Calculated properties

compound	space group	system	functional	computed electronic band gap [eV]	lab value
β-Ga2O3	C2/m	+2% uniaxial strain along [010], other dimensions held	M11-L	2.54	unstrained Ga2O3 (C2/m): band gap 4.9 eV (direct)
NASICON-type CdO<sub>24</sub>P<sub>6</sub>Zr<sub>4</sub>	-	-	HSE	5.88	-